Computed values

[PBEsol] α-GeTe: conventional cell volume (hexagonal axes) = 157.4 Å³, number of formula units Z = 3
[HSE06+D3(BJ)] SnSe2 (P-4m2): conventional cell volume = 85.80 Å³, number of formula units Z = 1